First-principles data

CoTc [P4/mmm, No. 123] / PBE / unit cell volume (Z = 1): 24.66 Å³
Zn2SSe [P-4m2, No. 115] / Stillinger-Weber (force field) / unit-cell volume (4 atoms): 85.91 Å³
Zr2Si4CGe5 [P3m1] / PBEsol / unit cell volume: 231.8 Å³ / number of atoms in the cell: 12
Mg4SnGe [P4/mmm, No. 123] / SevenNet-l3i5 (machine-learned potential) / unit cell volume: 145.3 Å³ / number of formula units Z: 1